{"compound": "a-In2O3–Ga2O3–SnO2 (58.3 mol% In2O3, 26.9 mol% Ga2O3, 14.8 mol% SnO2)", "method": "r2SCAN+rVV10", "remark": "a learned potential made the glass", "phonon heat capacity C_v(500 K) in the harmonic approximation [J/(g K)]": 0.452, "phonon heat capacity C_v(600 K) in the harmonic approximation [J/(g K)]": 0.465}
{"compound": "HgGaSbTe", "space_group": "R3m, No. 160", "method": "r2SCAN+rVV10", "ρ [g/cc]": 6.87, "cohesion energy [eV per atom]": 2.43}
{"compound": "Cs3Zn2PaO6", "space_group": "P-3m1, No. 164", "method": "r2SCAN", "formation energy [eV per atom]": -2.24}
{"compound": "CsTa3O6", "space_group": "R-3, No. 148", "method": "r2SCAN+rVV10", "net magnetic moment μ [μB per atom]": 0.00}
{"compound": "ErPdTl", "space_group": "P-62m, No. 189", "method": "r2SCAN", "incompressibility [GPa]": 96}
{"compound": "LuBiO3", "space_group": "C2/c, No. 15", "method": "r2SCAN", "n-type DOS effective mass [m_e]": 0.65, "conduction band effective density of states N_c at 300 K [per cm³]": 1.3e+19, "spacing of the two lowest CBs [eV]": 0.57, "effective mass (holes) [m_e]": 5.1, "density of states effective mass of holes [m_e]": 14, "hole effective density of states (Nv) at 300 K [per cm³]": 1.4e+21}
{"compound": "BaCuAl", "space_group": "P4/nmm", "method": "r2SCAN+rVV10", "mean Bader atomic volume of barium [Å3]": 40.4, "mean Bader atomic volume of copper [Å3]": 33.6, "mean Bader atomic volume of aluminum [Å3]": 12.1}
{"compound": "ZrTaMoIr", "space_group": "F-43m", "method": "r2SCAN", "PDOS(E_F) of zirconium 4d orbitals per eV per atom of Zr": 0.19, "PDOS(E_F) of tantalum 5d orbitals per eV per atom of Ta": 0.21, "PDOS(E_F) of molybdenum 4d orbitals per eV per atom of Mo": 0.24, "PDOS(E_F) of iridium 5d orbitals per eV per atom of Ir": 0.14}
{"compound": "Cr2S2BrCl", "space_group": "Pmm2", "method": "r2SCAN+rVV10 shifted to the HSE06 gap", "calculated excess of the optical onset over the energy gap [eV]": 0.01, "optical absorption edge at 10 μm⁻¹ (direct transitions only) [eV]": 2.10, "ideal solar conversion efficiency of a 0.5 micron thick PV cell without phonon-assisted absorption [%]": 26.3}
{"compound": "lanthanum disilicate", "space_group": "C2/m, No. 12", "system": "mobile electrons", "method": "HSE06 + SOC", "thermoelectric power at 600 K and a carrier density of 1e+18 cm⁻³ [μV/K]": -516, "thermoelectric power at 600 K and a carrier density of 1e+19 cm⁻³ [μV/K]": -320, "thermoelectric power at 600 K and a carrier density of 1e+20 cm⁻³ [μV/K]": -143, "thermoelectric power at 600 K and a carrier density of 1e+21 cm⁻³ [μV/K]": -96}
{"compound": "Sr2Bi2O2Se3", "space_group": "C2/m, No. 12", "system": "strontium monovacancy (V_Sr), in the growth that favours it most", "method": "r2SCAN with HSE06 band edges", "remark": "further charges may be stable", "formation energy at the VBM for charge state +2 [eV]": 2.45, "formation energy at the VBM for charge state +1 [eV]": 3.33, "formation energy at the VBM for charge state 0 [eV]": 2.42, "formation energy at the VBM for charge state -2 [eV]": 2.57}
{"compound": "Ti5Mo3", "space_group": "P4/mmm, No. 123", "method": "PBEsol", "DOS within ~0.2 eV of E_F [states/eV per atom]": 1.595}
{"compound": "CaLaAu4", "space_group": "I-4m2, No. 119", "method": "r2SCAN", "average net Bader charge per Ca atom [e]": 1.48, "average net Bader charge per La atom [e]": 1.70, "average net Bader charge per Au atom [e]": -0.80}
{"compound": "AgCuAl2O4", "space_group": "P-6m2, No. 187", "method": "r2SCAN + SOC", "remark": "The undoped crystal's own electrons and holes change the coefficient by 10 μV/K or more up to 10¹⁸ per cm³ at 900 K, and the second set's often at heavier doping and lower temperature too. Those values hang on the gap, and on giving electrons and holes the same relaxation time. r2SCAN usually makes a gap too narrow. HSE06 gives these bands a gap of 2.34 eV", "σ_aa/τ at zero doping and T = 900 K [×10¹⁸ per Ω m s]": 0.0060, "undoped conductivity σ along lattice vector c divided by scattering time τ at 900 K [×10¹⁸ per Ω m s]": 0.0088}
{"compound": "skutterudite iridium triantimonide", "method": "r2SCAN", "Sb-site V_zz [×10²¹ V/m²]": -18.2, "Sb-site field-gradient asymmetry parameter": 0.71, "Sb NQCC (absolute value) [MHz]": 239, "highest NQR transition frequency for Sb [MHz]": 66.3}
{"compound": "URh2Si2", "space_group": "Fmmm, No. 69", "system": "+1.5% biaxial strain in the (110) plane", "method": "r2SCAN", "DOS within ~0.4 eV of E_F [states/eV per atom]": 0.580, "largest atomic spin magnetic moment [μ_B]": 2.287, "measured": "unstrained URh2Si2 (ThCr2Si2 type, I4/mmm): ordered moment 1.95 μB (for U)"}